Calculations on tetragonal RhCaO<sub>3</sub> (space group No. 87) with DFT-r2SCAN yield a density of 5.49 g/cm³, an energy above competing phases of 6 meV/atom, a cohesive energy of 5.12 eV/atom and a states at Fermi level of 0.23 per eV per atom.
With DFT-r2SCAN, we obtain for monoclinic HgSnCd<sub>2</sub>S<sub>2</sub>Te<sub>2</sub> (space group No. 8) a density of 5.753 g/cm³, a mean distance to the nearest neighbour of 2.643 Å, a lattice constant a of 13.66 Å, a lattice constant b of 4.657 Å, a lattice constant c of 8.011 Å and a β of the conventional cell of 102.1 °.
Calculations on CaLa2SnO6 (space group R-3) with DFT-r2SCAN yield a density of 6.11 g/cm³, an energy above competing phases of 32 meV/atom and a cohesive energy of 6.11 eV/atom.
Calculations on tetragonal Sn<sub>4</sub>Au<sub>3</sub>AgBa<sub>2</sub> (space group No. 115) with DFT-r2SCAN yield a density of 9.12 g/cm³.
Calculations on natrotantite (Ta<sub>4</sub>Na<sub>2</sub>O<sub>11</sub>) with DFT-r2SCAN yield a density of 7.69 g/cm³, an energy above competing phases of -7 meV/atom and a cohesive energy of 6.83 eV/atom. Experiment gives it a density of 7.706 g/cm³ (natrotantite, calculated from X-ray cell).
Calculations on NbV2Se2 (space group P-3) with r2SCAN+rVV10 yield a density of 6.37 g/cm³, an energy above competing phases of 519 meV/atom, a cohesive energy of 4.74 eV/atom and a states at Fermi level of 0.47 per eV per atom.
Calculations on monoclinic IrNi<sub>2</sub>O<sub>5</sub> (space group No. 9) with r2SCAN+U yield a density of 7.74 g/cm³ and an energy above competing phases of 70 meV/atom.
With r2SCAN+rVV10, we obtain for a-Ta<sub>17.8</sub>Ba<sub>6.2</sub>Ge<sub>4.9</sub>Si<sub>3.6</sub>O<sub>67.6</sub> (remark: a learned potential made the glass) a density of 6.09 g/cm³.
Calculations on RuSnSi2As5 (space group P-1) with r2SCAN+rVV10 yield a density of 5.88 g/cm³, an energy above competing phases of 149 meV/atom, a cohesive energy of 3.99 eV/atom and a states at Fermi level of 0.03 per eV per atom.
With DFT-PBEsol, we obtain for tetragonal Cs<sub>2</sub>PoI<sub>6</sub> (space group No. 87) a density of 5.104 g/cm³, a mean distance to the nearest neighbour of 3.217 Å, a lattice constant a of 8.252 Å, a lattice constant c of 11.81 Å and a mean distance from the Cs site to its 8 nearest neighbours of 4.069 Å.
Calculations on Fe7Mn (space group Pmmm) with DFT-r2SCAN yield a density of 7.619 g/cm³, a mean distance to the nearest neighbour of 2.476 Å, a lattice constant a of 2.912 Å, a lattice constant b of 4.099 Å, a lattice constant c of 8.139 Å and a mean distance from the Mn site to its 8 nearest neighbours of 2.539 Å.
Calculations on hexagonal Ti<sub>3</sub>Zr<sub>4</sub>Ge<sub>2</sub>C<sub>6</sub> (space group No. 194) with DFT-r2SCAN yield a density of 6.04 g/cm³, an energy above competing phases of 95 meV/atom, a cohesive energy of 6.83 eV/atom and a states at Fermi level of 0.16 per eV per atom.
With a learned potential, we obtain for amorphous As40Sb12S48 a density of 3.567 g/cm³, a number density of 35.825 atoms/nm³ and a mean coordination of 2.536.
With DFT-r2SCAN, we obtain for triclinic VBa<sub>15</sub>Ge<sub>16</sub>Si<sub>16</sub> (space group No. 1) a density of 4.91 g/cm³, an energy above competing phases of 120 meV/atom and a cohesive energy of 4.01 eV/atom.
Calculations on monoclinic MgSb<sub>2</sub>O<sub>6</sub> (space group No. 12) with DFT-r2SCAN yield a density of 5.44 g/cm³, an energy above competing phases of 210 meV/atom and a cohesive energy of 4.39 eV/atom. In experiments on MgSb2O6 (bystromite, P42/mnm), the density is 5.7 g/cm³ (natural mineral).
With DFT-r2SCAN, we obtain for hexagonal Al<sub>3</sub>C (space group No. 182) a density of 2.93 g/cm³, an energy above competing phases of 398 meV/atom, a cohesive energy of 4.33 eV/atom and a states at Fermi level of 0.33 per eV per atom.
Calculations on triclinic Al<sub>6</sub>ON<sub>3</sub> (space group No. 1) with DFT-r2SCAN yield a density of 2.98 g/cm³, an energy above competing phases of 457 meV/atom, a cohesive energy of 4.95 eV/atom and a states at Fermi level of 0.07 per eV per atom.
With DFT-r2SCAN, we obtain for tetragonal Zn<sub>6</sub>MoNb<sub>2</sub> (space group No. 139) a density of 8.38 g/cm³, an energy above competing phases of 139 meV/atom, a cohesive energy of 3.08 eV/atom and a states at Fermi level of 0.31 per eV per atom.
Calculations on orthorhombic Al1 Sc1 Se3 (space group No. 36) with r2SCAN+rVV10 yield a density of 4.12 g/cm³ and a cohesive energy of 4.69 eV/atom.
With DFT-r2SCAN, we obtain for hexagonal Pt<sub>2</sub>YB (space group No. 180) a density of 12.50 g/cm³, an energy above competing phases of -83 meV/atom, a cohesive energy of 6.52 eV/atom and a states at Fermi level of 0.20 per eV per atom.
Calculations on orthorhombic PtCuO<sub>2</sub> (space group No. 47) with r2SCAN+U yield a density of 10.10 g/cm³, an energy above competing phases of 77 meV/atom and a states at Fermi level of 0.28 per eV per atom.
Calculations on trigonal InCaGeH (space group No. 156) with DFT-HSE06 yield a density of 4.639 g/cm³, a mean distance to the nearest neighbour of 2.249 Å, a lattice constant a of 4.344 Å, a lattice constant c of 5.007 Å and a mean distance from the Ca site to its 3 nearest neighbours of 2.547 Å.
Calculations on a-Sn<sub>27</sub>Zn<sub>5</sub>In<sub>3.6</sub>O<sub>64.4</sub> with r2SCAN+rVV10 (remark: a learned potential made the glass) yield a density of 6.629 g/cm³, a Young's modulus of 129.353 GPa, a mean coordination of the cations of 5.712, a mean bond length of 2.070 Å and a formation energy of -1.740 eV/atom.
Calculations on rhombohedral WLa<sub>6</sub>O<sub>12</sub> (space group No. 148) with r2SCAN+rVV10 yield a density of 6.66 g/cm³, an energy above competing phases of -9 meV/atom and a cohesive energy of 7.11 eV/atom.